{"formula": "PtTe4Cl", "sg": "C2/m", "xc": "r2SCAN+rVV10", "cell volume V [Å³]": 691.9, "number of formula units Z": 4}
{"formula": "hexagonal BaSb", "sg": "P6̄m2", "xc": "DFT (PBEsol)", "cell volume V (Z = 2) [Å³]": 166.1}
{"formula": "orthorhombic MgSn₂O₃", "sg": "Pmmn", "xc": "PET-OMAD-S+D3(BJ) (machine-learned potential)", "remark": "doubtful: it relaxed to a cell whose proportions differ from the given one's by over 8%", "cell volume V [Å³]": 189.4, "number of formula units Z": 2, "volume per atom [Å³]": 15.79}
{"formula": "rhombohedral NaLaOSe", "sg": "R3m", "xc": "SevenNet-0+D3(BJ) (machine-learned potential)", "cell volume V (hexagonal axes) [Å³]": 253.8, "number of atoms in the cell": 12, "volume per atom [Å³]": 21.15}